* CsYbGeS3 in Cmcm: r2SCAN+rVV10 hull distance 99 meV per atom, cohesion energy 4.12 eV atom⁻¹, DOS(E_F) 0.81 per eV per atom, Sommerfeld constant without mass enhancement 11.46 mJ/(mol K²), D_calc 4.62 g/cm3, formation energy per atom including spin-orbit coupling -1.394 eV atom⁻¹
* In7Pd4Ca3 in C2/m: r2SCAN hull distance 44 meV per atom, cohesion energy 3.47 eV atom⁻¹, DOS(E_F) 0.36 per eV per atom, Sommerfeld constant without mass enhancement 11.9 mJ/(mol K²), D_calc 7.12 g/cm3
* Ca8Sb5As in I-4: r2SCAN+rVV10 hull distance 36 meV per atom, cohesion energy 3.69 eV atom⁻¹, DOS(E_F) 0.67 per eV per atom, Sommerfeld constant without mass enhancement 22.0 mJ/(mol K²), D_calc 4.09 g/cm3, formation energy per atom including spin-orbit coupling -1.209 eV atom⁻¹
* V2MnTl2Se6 in C2/m: r2SCAN+rVV10 hull distance 37 meV per atom, cohesion energy 3.87 eV atom⁻¹, DOS(E_F) 0.33 per eV per atom, Sommerfeld constant without mass enhancement 8.7 mJ/(mol K²), D_calc 6.48 g/cm3, formation energy per atom including spin-orbit coupling -0.729 eV atom⁻¹
* GaFeSc in Imma: r2SCAN hull distance 35 meV per atom, cohesion energy 4.26 eV atom⁻¹, DOS(E_F) 0.61 per eV per atom, Sommerfeld constant without mass enhancement 4.35 mJ/(mol K²), D_calc 5.98 g/cm3
* SrZn4 in Cmcm: r2SCAN hull distance 17 meV per atom, cohesion energy 1.78 eV atom⁻¹, DOS(E_F) 0.50 per eV per atom, Sommerfeld constant without mass enhancement 5.90 mJ/(mol K²), D_calc 5.79 g/cm3
* Hf10Ge7 in P-31m: r2SCAN hull distance 26 meV per atom, cohesion energy 6.07 eV atom⁻¹, DOS(E_F) 0.43 per eV per atom, Sommerfeld constant without mass enhancement 17.3 mJ/(mol K²), D_calc 11.95 g/cm3, formation energy per atom including spin-orbit coupling -0.734 eV atom⁻¹
* Ni5P2 in P63cm: r2SCAN hull distance 17 meV per atom, cohesion energy 4.75 eV atom⁻¹, DOS(E_F) 0.38 per eV per atom, Sommerfeld constant without mass enhancement 6.23 mJ/(mol K²), D_calc 7.94 g/cm3; vs expt.: Ni5P2 (phase not stated): density 7.5 g/cm³
* Li13Si4 in Pbam: r2SCAN hull distance 0.0 meV per atom, cohesion energy 2.57 eV atom⁻¹, DOS(E_F) 0.12 per eV per atom, Sommerfeld constant without mass enhancement 4.6 mJ/(mol K²), D_calc 1.27 g/cm3; vs expt.: density 1.24 g/cm³
* ReV2 in I4/mmm: r2SCAN hull distance 0.0 meV per atom, cohesion energy 6.02 eV atom⁻¹, DOS(E_F) 0.44 per eV per atom, Sommerfeld constant without mass enhancement 3.09 mJ/(mol K²), D_calc 11.77 g/cm3, formation energy per atom including spin-orbit coupling -0.377 eV atom⁻¹
* AlMo6Si in Pm-3: r2SCAN hull distance 0.0 meV per atom, cohesion energy 5.56 eV atom⁻¹, DOS(E_F) 0.48 per eV per atom, Sommerfeld constant without mass enhancement 9.04 mJ/(mol K²), D_calc 8.82 g/cm3
* PdRhCo in Cmcm: r2SCAN hull distance 20 meV per atom, cohesion energy 4.76 eV atom⁻¹, DOS(E_F) 0.67 per eV per atom, Sommerfeld constant without mass enhancement 4.77 mJ/(mol K²), D_calc 11.04 g/cm3
* Pb3Pd5 in C2/c: r2SCAN hull distance 10 meV per atom, cohesion energy 3.91 eV atom⁻¹, DOS(E_F) 0.54 per eV per atom, Sommerfeld constant without mass enhancement 10.16 mJ/(mol K²), D_calc 12.63 g/cm3, formation energy per atom including spin-orbit coupling -0.264 eV atom⁻¹
* Cr2O13P3 in P21/c: r2SCAN+U hull distance 97 meV per atom, DOS(E_F) 0.14 per eV per atom, Sommerfeld constant without mass enhancement 6.1 mJ/(mol K²), D_calc 3.01 g/cm3
* CoFe10VY in Imm2: r2SCAN hull distance 38 meV per atom, cohesion energy 4.68 eV atom⁻¹, DOS(E_F) 0.47 per eV per atom, Sommerfeld constant without mass enhancement 14.6 mJ/(mol K²), D_calc 7.33 g/cm3
* Fe in P63/mmc: r2SCAN hull distance 131 meV per atom, cohesion energy 4.53 eV atom⁻¹, DOS(E_F) 0.76 per eV per atom, Sommerfeld constant without mass enhancement 1.78 mJ/(mol K²), D_calc 7.61 g/cm3; vs expt.: Fe (Im-3m): cohesive energy 406 kJ/mol (heat of atomization); Fe (α, Im-3m): Sommerfeld coefficient 5.02 mJ/(mol K²) (low temperature), density 7.87 g/cm³
* Ni4Ca2Ge3 in Cmce: r2SCAN hull distance 108 meV per atom, cohesion energy 4.23 eV atom⁻¹, DOS(E_F) 0.54 per eV per atom, Sommerfeld constant without mass enhancement 11.52 mJ/(mol K²), D_calc 6.37 g/cm3
* Zn4Pt5Mn in P4/mmm: r2SCAN hull distance 1 meV per atom, cohesion energy 4.41 eV atom⁻¹, DOS(E_F) 0.23 per eV per atom, Sommerfeld constant without mass enhancement 5.5 mJ/(mol K²), D_calc 15.03 g/cm3, formation energy per atom including spin-orbit coupling -0.626 eV atom⁻¹
* Pu4YO10 in I4/m: r2SCAN hull distance 9 meV per atom, cohesion energy 6.58 eV atom⁻¹, DOS(E_F) 0.37 per eV per atom, Sommerfeld constant without mass enhancement 13.1 mJ/(mol K²), D_calc 10.56 g/cm3, formation energy per atom including spin-orbit coupling -3.590 eV atom⁻¹
* Ga3CuRh4 in R-3m: r2SCAN hull distance 0.0 meV per atom, cohesion energy 4.90 eV atom⁻¹, DOS(E_F) 0.34 per eV per atom, Sommerfeld constant without mass enhancement 6.32 mJ/(mol K²), D_calc 10.7 g/cm3
* Co3ZrAs2 in C2/m: r2SCAN hull distance 52 meV per atom, cohesion energy 4.73 eV atom⁻¹, DOS(E_F) 0.38 per eV per atom, Sommerfeld constant without mass enhancement 5.34 mJ/(mol K²), D_calc 8.51 g/cm3
* In2Cu2Rh2ZrHf in P-4m2: r2SCAN hull distance 67 meV per atom, cohesion energy 4.95 eV atom⁻¹, DOS(E_F) 0.60 per eV per atom, Sommerfeld constant without mass enhancement 11.28 mJ/(mol K²), D_calc 10.38 g/cm3, formation energy per atom including spin-orbit coupling -0.509 eV atom⁻¹
* Zn2Ni3Ti in P4/mmm: r2SCAN hull distance 62 meV per atom, cohesion energy 3.90 eV atom⁻¹, DOS(E_F) 0.46 per eV per atom, Sommerfeld constant without mass enhancement 6.54 mJ/(mol K²), D_calc 8.11 g/cm3
* Y2Mn2Ge2C in C2/m: r2SCAN hull distance 0.0 meV per atom, cohesion energy 4.96 eV atom⁻¹, DOS(E_F) 0.41 per eV per atom, Sommerfeld constant without mass enhancement 6.72 mJ/(mol K²), D_calc 6.12 g/cm3